Simulation summary

CaPt2InGe (P4/nmm) / DFT-r2SCAN / wavelength of the reflectance dip: 690 nm / reflectance at the dip: 62 %
cubic In₄GeS₄ (Pa3̄), mobile electrons / DFT-HSE06 / maximum S²σ/τ at 300 K: 1.6 ×10¹⁰ W/(m K² s) / maximum S²σ/τ at 600 K: 4.5 ×10¹⁰ W/(m K² s) / maximum S²σ/τ at 900 K: 7.8 ×10¹⁰ W/(m K² s)
monoclinic K₄Sn₉ (P2₁/c) / DFT-r2SCAN / 3p orbital population per K atom (occupied states): 6.0 / occupied K 3p band centre relative to the VBM: -14.94 eV / 5s orbital population per Sn atom (occupied states): 1.6 / occupied Sn 5s band centre relative to the VBM: -6.14 eV / 5p orbital population per Sn atom (occupied states): 2.6 / occupied Sn 5p band centre relative to the VBM: -1.86 eV
monoclinic Na₅GaPb₂ (P2₁/m) / DFT-r2SCAN / average Na Bader charge: 0.77 e / average Ga Bader charge: -0.60 e / average Pb Bader charge: -1.63 e
cubic Tl₂ReCl₆ (Fm3̄m), Cd_Tl, sublattice concentration 1/8 / DFT-HSE06 (remark: not the ground state; doubtful: the cell's symmetry or starting geometry may have kept it from a lower structure) / theoretical maximum bandgap in the neighbourhood of the Fermi energy: 1.547 eV / theoretical energy of the lowest unoccupied state relative to the highest occupied state: 1.547 eV
platinum silicide (100) contact to praseodymium niobate (010) / r2SCAN+rVV10 with HSE06 band edges (remark: this method failed a lab check: a barrier's change between two metals on one substrate; 4f levels left out) / n-SBH: 0.78 eV / p-SBH: 4.46 eV
tetragonal Zr₂Ni₂GaSb (I4̄2d) / r2SCAN + SOC (remark: The undoped crystal's own electrons and holes change the coefficient by 10 μV/K or more up to 10¹⁸ per cm³ at 600 K and up to 10²⁰ at 900 K, and the second set's often at heavier doping and lower temperature too. Those values, of which some even have their sign reversed, hang on the gap, and on giving electrons and holes the same relaxation time. HSE06 gives these bands a gap of 0.71 eV) / Seebeck coefficient S (undoped, DOS scattering, 600 K): -576 μV/K / Seebeck coefficient S (undoped, DOS scattering, 900 K): -421 μV/K
alpha-barium hexafluorozirconate / DFT-r2SCAN / average atomic basin volume of barium from Bader analysis: 23.4 Å³ / average atomic basin volume of zirconium from Bader analysis: 9.5 Å³ / average atomic basin volume of fluorine from Bader analysis: 13.4 Å³